Computed values

crystal & space group & functional & volume of the conventional unit cell (hexagonal axes) [Å³] & number of formula units Z \\
\hline
CoNaF$_{6}$ & R$\bar{3}$ & BLYP & 332.2 & 3 \\